compound; symmetry; system; theory; result
TiSi3C4; Pmm2, no. 25; (001) biaxial strain, ε = +0.5%; GGA-PBEsol; static dielectric constant 15
AlPd2Ca2; Immm, no. 71; -; r²SCAN; "Drude plasma frequency 4.44 eV; square root of the mean-square Fermi velocity 6.35 ×10⁵ m/s; bulk resistivity × electron mean free path 17.7 ×10⁻¹⁶ Ω m²; minimum plasma frequency 2.69 eV; ωp,max 6.34 eV; product of resistivity and electron mean free path along the most favourable axis 9.72 ×10⁻¹⁶ Ω m²"
MgNaAs; P4/nmm, no. 129; -; HSE06; calculated lowest direct bandgap 1.82 eV
Zn2AuZr; Cmcm, no. 63; -; r²SCAN; mean atomic volume 17 A^3/atom
InNaO2; R-3m, no. 166; (10-17) face; r²SCAN; surface energy γ 0.9 J m⁻²
CaPdVO5; P-1; -; HSE06; calculated band gap Eg 1.1 eV
LiSrTa2O6F; Imma; -; r²SCAN; "magnitude of e²qQ/h at the Sr site 23.2 MHz; maximum strontium nuclear quadrupole resonance (NQR) frequency 3.58 MHz; Vzz at the F nucleus 1.93 ×10²¹ V/m²; EFG asymmetry parameter η at the F site 0.63"
ScSe2; C2/m, no. 12; -; r²SCAN; "vibrational Helmholtz free energy at 50 K 28 meV per atom; vibrational Helmholtz free energy at 100 K 24 meV per atom; vibrational Helmholtz free energy at 200 K 3 meV per atom; vibrational Helmholtz free energy at 298 K -28 meV per atom; vibrational Helmholtz free energy at 600 K -169 meV per atom; vibrational Helmholtz free energy at 1000 K -415 meV per atom"
AlIn2Li3Te6; I-42d, no. 122; (110) face; r²SCAN; valence band maximum below the vacuum level 5.9 eV
orthorhombic perovskite GaLaO3; -; neutral missing oxygen atom (v_O), under oxygen-rich conditions, 8d position at fractional coordinates 0.23, 0.54, 0.73; r²SCAN; "ΔEf without atomic relaxation 5.81 eV; change in net magnetic moment 0.0 μB"
Tl2CsSeF; P21/m, no. 11; -; HSE06; "calculated lowest direct bandgap 1.47 eV; calculated band gap with SOC 1.33 eV; calculated direct band gap with SOC 1.33 eV"
CuSiO3; Pnma; -; r2SCAN+U; "highest magnetic moment on any atom 0.72 μB; net magnetization 0.00 T; energy advantage of parallel spin alignment over the best alternative arrangement -16 meV per magnetic atom"
Al4CdO7; C2/c, no. 15; n-type carriers; r2SCAN + SOC; "Seebeck coefficient at 300 K and a carrier concentration of 1e+18 cm⁻³ -382 μV/K; Seebeck coefficient at 300 K and a carrier concentration of 1e+19 cm⁻³ -194 μV/K; Seebeck coefficient at 300 K and a carrier concentration of 1e+20 cm⁻³ -59 μV/K"
SnCu4As10; R3m, no. 160; fixed Cu4SnP10 cell; GGA-PBEsol; D(E) averaged from about 0.4 eV below to about 0.4 eV above EF 0.209 states/eV per atom
RhBiGeO6; P-31c, no. 163; -; r²SCAN; "Bi 6s electron count per atom (filled states) 1.8; Bi 6s-band center vs. EF (occupied states) -8.74 eV; Bi 6p electron count per atom (filled states) 1.2; Bi 6p-band center vs. EF (occupied states) -4.64 eV; Rh 4d electron count per atom (filled states) 6.8; Rh 4d-band center vs. EF (occupied states) -3.99 eV"
alpha-ZnP2O6; -; -; r²SCAN; "pressure coefficient of the highest-frequency mode 4.8 cm-1/GPa; γi of the highest-frequency mode 0.32; lowest mode Grüneisen parameter γi, excluding modes below 50 cm-1 -0.8; volumetric elastic modulus 84 GPa"